DFT results

1. tetragonal Ga3 Pt4 Sr2 Zr1 (P-4m2): DFT (r2SCAN) V_zz(Sr) 2.51 ×10²¹ V/m², asymmetry parameter η of the Sr EFG tensor 0.12, size of the Sr NMR quadrupolar coupling C_Q 18.5 MHz, highest NQR transition frequency for Sr 3.08 MHz, V_zz(Zr) 5.23 ×10²¹ V/m², asymmetry parameter η of the Zr EFG tensor 0.00
2. rhombohedral Cu1 In1 Sn6 (R-3): DFT (r2SCAN) (remark: doubtful: it relaxed to a cell whose proportions differ from the given one's by over 8%) lowest Γ-point phonon frequency excluding acoustic modes (imaginary reported as negative) 31.71 cm⁻¹
3. P6₂22 NbSi₂(10-10)/Pna2₁ MgSiN₂(100) interface: r2SCAN+rVV10 shortest interfacial contact distance 1.85 Å, interface dipole barrier 0.629 eV
4. rhombohedral Ag1 F6 In1 Na2 (R3): DFT (r2SCAN) bulk/shear modulus ratio 3.45, longitudinal speed of sound 3.87 km s⁻¹, transverse sound velocity 1.77 km s⁻¹, v_m 2.00 km s⁻¹, characteristic Debye temperature Θ 244 K, κ_L,min 0.69 W/mK
5. L12 CrPt₃ (Pm-3m), (001) plane strained biaxially by +1.5%, remaining dimensions unchanged: DFT (r2SCAN) average nearest-neighbour interatomic distance 2.776 Å, d_min(Cr–first shell) 2.776 Å, maximum first-shell bond length around chromium 2.796 Å
6. cubic Mg1 Pd1 Sn1 (F-43m): DFT (r2SCAN) transition temperature T_c calculated with μ* set to 0.10 0.19 K, transition temperature T_c calculated with μ* set to 0.16 0.00 K
7. NiAs-type BaO (P63/mmc): AFQMC on cohesion (against r2SCAN) AFQMC correction to the cohesive energy -0.10 eV per atom
8. triclinic Fe1 Ge3 (P-1): DFT (r2SCAN) total magnetic moment per atom 0.0 Bohr magnetons per atom
9. rhombohedral Cr3 Ge2 V3 (R32): DFT (r2SCAN) total magnetic moment per atom 0.1 Bohr magnetons per atom
10. monoclinic ordered Cs₀.₅K₀.₅CdAs (C2/m): r2SCAN+D3(BJ)-ATM atomic volume 32 Å3/atom
11. monoclinic Cl5 Cu1 Mn1 Rb1 (C2/c): hybrid DFT (HSE06) calculated bandgap energy 1.2 eV
12. rhombohedral Ru1 Ti3 Zr2 (R-3m): DFT (r2SCAN) C11 203 GPa, C12 90.4 GPa, C13 99.6 GPa, C33 227 GPa, C44 40.3 GPa, C14 8.3 GPa
13. C8H18ClLiN2O4 (Fdd2): r2SCAN+rVV10 bulk/shear modulus ratio 2.23, longitudinal speed of sound 4.19 km s⁻¹, transverse sound velocity 2.22 km s⁻¹, v_m 2.48 km s⁻¹, characteristic Debye temperature Θ 353 K, κ_L,min 1.1 W/mK
14. orthorhombic Al1 Ca4 Si3 (Pmm2): DFT (r2SCAN) optical reflectivity R at 450 nm 42 %, optical reflectivity R at 550 nm 42 %, optical reflectivity R at 633 nm 39 %, optical reflectivity R at 650 nm 39 %
15. monoclinic Fe3 Mn1 Ni6 (P2₁/m): DFT (PBEsol) total magnetic moment per atom 1.5 Bohr magnetons per atom
16. monoclinic F1 O1 Y1 (P2₁/c), n-type carriers: HSE06 + SOC maximum power factor divided by relaxation time at 300 K 3.0 ×10¹⁰ W/(m K² s), maximum power factor divided by relaxation time at 600 K 8.5 ×10¹⁰ W/(m K² s), maximum power factor divided by relaxation time at 900 K 16 ×10¹⁰ W/(m K² s)
17. monoclinic Hf2 Si4 V3 (P2₁/c): DFT (r2SCAN) unscreened intraband plasma energy 2.81 eV, minimum unscreened ħω_p over polarizations 2.60 eV, energy of the lowest-lying plasmon 19.77 eV, α_s (opaque sample) 46 %, visible light transmittance of a 10 nm film 27 %, hyperbolic window width 0.00 eV
18. orthorhombic Bi1 C1 Ga1 O5 (Pnma): r2SCAN+rVV10 energy above the lowest-energy combination of other phases -4 meV per atom
19. orthorhombic Al6 Cu5 Li1 Te12 (P222₁): DFT (r2SCAN) total magnetic moment per atom 0.0 Bohr magnetons per atom
20. rhombohedral As1 Au1 Ge1 (R3m): DFT (r2SCAN) effective mass of electrons 0.18 m₀
21. tetragonal Ca1 Ir2 Ti1 (P4/mmm): DFT (r2SCAN) volume-normalised absorption cross-section of a small spherical particle in water over 400–700 nm 12 μm²/μm³, volume-normalised absorption cross-section of a small spherical particle in water over 700–1350 nm 6.0 μm²/μm³
22. YAuAl2 (Cmcm): DFT (r2SCAN) plasma frequency ω_p 3.66 eV, Fermi-surface rms average of v_F 6.26 ×10⁵ m/s, product of resistivity and mean free path 24.8 ×10⁻¹⁶ Ω m², lowest Drude plasma frequency 3.50 eV, largest principal plasma frequency 3.83 eV, ρ × λ (best axis) 21.9 ×10⁻¹⁶ Ω m²
23. As1 Ga1, As-on-Ga antisite complexed with a Sn-for-Ga substitution (AsGa–SnGa): DFT (r2SCAN) ε(2+/3+) − E_v -0.04 eV, ε(+/2+) − E_v 0.35 eV, ε(0/+) − E_v 1.12 eV
24. tetragonal Bi2 I1 O4 Sm1 (P4/mmm), p-type transport: r2SCAN + SOC S at carrier concentration 1e+18 cm⁻³ and T = 900 K 730 μV/K, S at carrier concentration 1e+19 cm⁻³ and T = 900 K 535 μV/K, S at carrier concentration 1e+20 cm⁻³ and T = 900 K 338 μV/K, S at carrier concentration 1e+21 cm⁻³ and T = 900 K 151 μV/K
25. (013)-oriented orthorhombic Nb1 Ni1 Os1 surface (Pnma), without spin polarization: DFT (r2SCAN) work function φ 4.8 eV
26. (110)-oriented cubic Ca1 Pt1 Si1 surface (P2₁3), terminated by 2 Ca over Ca1 Pt1 Si1 and, on the other side, terminated by Ca1 Pt1 Si1 over PtSi: DFT (r2SCAN) surface energy averaged over both terminations 1.25 J m⁻², directionally averaged mean tensile surface stress f -0.1 N/m
27. tetragonal N1 Nb1 O2 Sr1 (I4cm), +1% uniaxial strain parallel to [110]: DFT (r2SCAN) lowest Γ-point phonon frequency excluding acoustic modes (imaginary reported as negative) 62.77 cm⁻¹
28. ZnSnSb2 (I-42d): r2SCAN+rVV10 mean on-site interatomic force constant (IFC) for Zn 92 N/m, mean on-site interatomic force constant (IFC) for Sn 139 N/m, mean on-site interatomic force constant (IFC) for Sb 134 N/m
29. tetragonal Cu1 Ga1 Rh1 S4 (P4₁22): DFT (r2SCAN) size of the Ga NMR quadrupolar coupling C_Q 5.77 MHz, highest NQR transition frequency for Ga 3.14 MHz, V_zz(Rh) 1.65 ×10²¹ V/m², asymmetry parameter η of the Rh EFG tensor 0.70
30. tetragonal Cu2 Ga1 Sc1 Te4 (I-4): hybrid DFT (HSE06) effective mass of electrons 0.51 m₀
31. Pnma Sb2Se3(100) on Pnma MoO3(100): r2SCAN+rVV10 with HSE06 band edges E_v(Sb₂Se₃) - E_v(MoO₃) 2.53 eV, E_c(Sb₂Se₃) - E_c(MoO₃) 0.668 eV
32. monoclinic C₅H₄ClN₂O₂Rh (P2₁/c): r2SCAN+rVV10 occupation n_4d per Rh atom 7.9, barycentre of the filled part of the Rh 4d band referenced to the valence band edge E_v -3.37 eV, occupation n_2p per C atom 2.5, barycentre of the filled part of the C 2p band referenced to the valence band edge E_v -6.69 eV, occupation n_2p per O atom 4.4, barycentre of the filled part of the O 2p band referenced to the valence band edge E_v -7.72 eV